DFT results

[DFT (PBEsol)] Ta3Ir3Ge2Si [P-6, No. 174]: volume of the unit cell (Z = 1) = 136.6 Å³
[r²SCAN+U] NiScAlO4 [P4_122, No. 91]: volume of the unit cell (28 atoms) = 291.5 Å³
[r2SCAN meta-GGA] Sc4S4TeSe [C2/m]: volume of the unit cell = 480.3 Å³, number of formula units Z = 2
[PBE0] MgPb4S5 [R-3m, No. 166]: volume of the unit cell (hexagonal axes) = 742.1 Å³, number of atoms in the cell = 30